barium gold silicide (BaAuSi) [P-6m2] was studied in r2SCAN meta-GGA, where its plasma frequency equals 4.50 eV, its rms electron group velocity at E_F equals 5.80 ×10⁵ m/s, its product of resistivity and mean free path equals 17.1 ×10⁻¹⁶ Ω m², its lowest plasma frequency ω_p equals 1.35 eV, its largest principal plasma frequency equals 5.43 eV and its ρλ along the most favorable axis equals 12.3 ×10⁻¹⁶ Ω m².
Within r2SCAN+rVV10, Y₄Cu₃Bi₈ intermetallic [P-4m2] is found to have a plasma frequency of 4.48 eV, an rms electron group velocity at E_F of 7.53 ×10⁵ m/s, a product of resistivity and mean free path of 21.5 ×10⁻¹⁶ Ω m², a lowest plasma frequency ω_p of 1.84 eV, a largest principal plasma frequency of 5.32 eV and a ρλ along the most favorable axis of 15.7 ×10⁻¹⁶ Ω m².